DFT results

Formula, Symmetry, System, Theory, Remark, Result, experiment
Ca3Mn2O7, Cmc21, "neutral Ca vacancy, site 8b at 0.19 0.26 0.94, Ca-rich", r2SCAN+U, -, change of net moment 0.0 μB, -
C49 hafnium digermanide, -, "(001) biaxial strain, ε = +0.75%", PBEsol, -, lowest optical phonon at the zone centre (negative if imaginary) 77.31 cm⁻¹, -
LaInPO, R3̄m, -, r2SCAN+SOC, -, undoped Seebeck coefficient (900 K) -116 μV/K, -
YScIn₂N₄, R3̄m, uniaxial strain ε = -0.8% along [0001], PBEsol, -, mean transverse strain 0.173 %, -
trirhenium nonachloride (ReCl₃), R3̄m, -, revPBE, it relaxed far from the starting structure, formation energy -0.7 eV/atom, "formation enthalpy = -789 kJ/mol for Re3Cl9, or -0.681 eV/atom (hexagonal, 298 K)"
TlV₅S₈, Cm, -, r²SCAN, -, elastic constant (C11) 115 GPa; elastic constant (C12) 34.8 GPa; elastic constant (C13) 39.4 GPa; elastic constant (C22) 145 GPa; elastic constant (C23) 40.8 GPa; elastic constant (C33) 115 GPa, -
SrAg₅, F4̄3m, keeping the LaAg₅ lattice, PBEsol, -, electron-phonon coupling constant λ 0.268; electrons' mean free path at 300 K 12.90 nm, -
KNaLaNbO₅, P4/nmm, vacancy on the La sublattice (V_{La}), r2SCAN with HSE06 band edges, -, transition level above valence band (+2/+1) 0.85 eV; transition level below conduction band (+2/+1) 4.22 eV; transition level above valence band (+1/0) 0.96 eV; transition level below conduction band (+1/0) 4.11 eV; transition level above valence band (-2/-3) 2.03 eV; transition level below conduction band (-2/-3) 3.04 eV, -